DFT results

crystal & case & theory & remark & result \\
\hline
arsenopyrite (iron sulfarsenide) & Fe monovacancy, at the defect's most favorable μ limit & r2SCAN with HSE06 band edges & further charges may be stable & formation energy with Fermi level at valence band top (charge -4) 8.31 eV \\
orthorhombic LaInO3(100) with a cubic RhSi(110) overlayer & - & r2SCAN+rVV10 & this method failed a lab check: work of separation & work of separation 1.79 J/m² \\